First-principles data

* Cd3TeS2 (Fdd2, no. 43), Cd self-interstitial: a hydrogen-like model (on r²SCAN+rVV10's band mass) (remark: a hydrogen-like estimate) DD-RSH-CAM energy separation between the deepest defect level and the nearer of the VBM and CBM 0.08 eV